| Crystal | Symmetry | Theory | Result |
|---|---|---|---|
| K2CaH2Br2 | P4/mmm | SevenNet-0+D3(BJ) (machine-learned potential) | volume of the conventional unit cell 194.9 Å³; number of atoms in the cell 7 |
| Lu6PtIn2 | P-62m | PBEsol | volume of the conventional unit cell (9 atoms) 223.9 Å³ |
| ordered Sn0.5Ge0.5Se | R-3m, no. 166 | PBE | volume of the conventional unit cell (hexagonal axes, 12 atoms) 302.4 Å³ |
| tricalcium tungstate | P21/c, no. 14 | HSE06 | volume of the conventional unit cell 256.6 Å³; number of formula units Z 2 |
| trirutile zinc tantalate | - | PBE+D3 | volume of the conventional unit cell (18 atoms) 209.2 Å³ |
| Hf3NbNi2 | Fmm2, no. 42 | r2SCAN+rVV10 | volume of the conventional unit cell 405.4 Å³; number of atoms in the cell 24 |
| TcRu2 | P63/mmc, no. 194 | r²SCAN | volume of the conventional unit cell 82.32 Å³; number of atoms in the cell 6; volume per atom 13.72 Å³ |
| Nb2Pt3 | I4/mmm, no. 139 | PBEsol | volume of the conventional unit cell (Z = 2) 156.7 Å³ |
| GaAl3N4 | P3m1 | PET-OMAD-S (machine-learned potential) | volume of the conventional unit cell (8 atoms) 85.59 Å³ |
| CaB6 | Pm-3m | PBEsol+SOC | volume of the conventional unit cell 70.30 Å³; number of formula units Z 1; volume per atom 10.04 Å³ |
| BiAlTe3 | P21/m, no. 11 | PET-MAD-S 1.6 (machine-learned potential) | volume of the conventional unit cell 380.7 Å³; number of formula units Z 2 |
| ZrNbC | P4/nmm | PBEsol | volume of the conventional unit cell (Z = 4) 175.6 Å³ |
| Zn2Hg3SeTe4 | Immm, no. 71 | PET-OMat-S (machine-learned potential) | volume of the conventional unit cell 525.0 Å³; number of atoms in the cell 20 |
| ZrWO5 | I4mm, no. 107 | r²SCAN | volume of the conventional unit cell 273.3 Å³; number of atoms in the cell 14 |
| MoPt2 | Immm, no. 71 | MEAM (force field) | volume of the conventional unit cell (Z = 2) 89.28 Å³ |
| Cu2HfS3 | P21/m, no. 11 | PBEsol | volume of the conventional unit cell (12 atoms) 219.6 Å³ |
| W4Nb7Mo | I4/mmm, no. 139 | r²SCAN | volume of the conventional unit cell (24 atoms) 407.3 Å³ |
| 1T-SnSe2 | P-3m1 | PBE+D3 | volume of the conventional unit cell 79.64 Å³; number of atoms in the cell 3 |
| In2AsP | P-4m2 | PET-MAD-S 1.6 (machine-learned potential) | volume of the conventional unit cell (4 atoms) 108.2 Å³ |
| BaIrSb2 | Cmcm, no. 63 | r²SCAN | volume of the conventional unit cell (Z = 4) 439.5 Å³ |
| copper zinc silicon selenide | I-42m, no. 121 | LDA | volume of the conventional unit cell (16 atoms) 322.3 Å³ |
| LaZnAl | P63mc | PBEsol | volume of the conventional unit cell (6 atoms) 137.8 Å³ |
| Cu3Al3SiSe8 | P-4, no. 81 | PBEsol | volume of the conventional unit cell 329.4 Å³; number of formula units Z 1; volume per atom 21.96 Å³ |
| Cd2Sn2SSe3 | P3m1 | SevenNet-0 (machine-learned potential) | volume of the conventional unit cell (8 atoms) 258.5 Å³ |
| Ca2SSe | R-3m, no. 166 | r²SCAN | volume of the conventional unit cell (hexagonal axes) 296.3 Å³; number of formula units Z 3 |
| LiLaTiO4 | I-4, no. 82 | r²SCAN | volume of the conventional unit cell (Z = 2) 186.2 Å³; volume per atom 13.30 Å³ |
| Cu2TiTe2 | P-3m1, no. 164 | PBE | volume of the conventional unit cell 105.8 Å³; number of formula units Z 1; volume per atom 21.16 Å³ |
| hexagonal magnesium diboride | - | HSE06 | volume of the conventional unit cell 28.53 Å³; number of formula units Z 1; volume per atom 9.510 Å³ |
| FeIrBr6 | P-31c, no. 163 | r2SCAN+U+rVV10 | volume of the conventional unit cell 425.1 Å³; number of atoms in the cell 16 |
| silicon carbide | P42/mnm, no. 136 | SevenNet-l3i5 (machine-learned potential) | volume of the conventional unit cell (8 atoms) 88.02 Å³; volume per atom 11.00 Å³ |
| Sc3NbFe6Al2 | P3m1, no. 156 | r²SCAN | volume of the conventional unit cell (Z = 1) 178.1 Å³ |
| L12 MgAg3 | - | EAM (force field) | volume of the conventional unit cell (4 atoms) 72.68 Å³; volume per atom 18.17 Å³ |